r2SCAN meta-GGA predicts that MgZn2S3 [Cmc21] has a Frohlich binding (hole) of 69 meV and a Frohlich binding (electron) of 31 meV.